DFT-r2SCAN run on CeF₈K₂Sr in I-4m2 finished: ΔE to next CB = 0.00 eV, hole effective mass m_p* = 7.4 m0, hole DOS mass m_dh = 6.0 m0, valence band effective density of states N_v at room temperature = 3.7e+20 per cm³, valence-band separation E_v1 − E_v2 = 0.03 eV
DFT-r2SCAN run on CaCeF₈Na₂ in I-4m2 finished: ΔE to next CB = 0.00 eV, hole effective mass m_p* = 3.5 m0, hole DOS mass m_dh = 3.7 m0, valence band effective density of states N_v at room temperature = 1.8e+20 per cm³, valence-band separation E_v1 − E_v2 = 0.06 eV
DFT-r2SCAN run on CsDyO₈S₂ in P-3 finished: ΔE to next CB = 0.12 eV, hole effective mass m_p* = 11 m0, hole DOS mass m_dh = 19 m0, valence band effective density of states N_v at room temperature = 2.1e+21 per cm³